compound  space group  theory  result
YPt7  Fm-3m  r2SCAN  DOS at EF with SOC 0.99 per eV per atom; cohesive energy including spin-orbit coupling 5.49 eV atom⁻¹
triclinic Y3Fe2Ir4  #2  r2SCAN  DOS at EF with SOC 0.61 per eV per atom; cohesive energy including spin-orbit coupling 5.93 eV atom⁻¹
orthorhombic Y2Rh3Ir2B4  #69  r2SCAN  DOS at EF with SOC 0.30 per eV per atom; cohesive energy including spin-orbit coupling 6.37 eV atom⁻¹
triclinic Eu2Cu(SO4)2(TeO3)2  #2  r2SCAN  DOS at EF with SOC 0.34 per eV per atom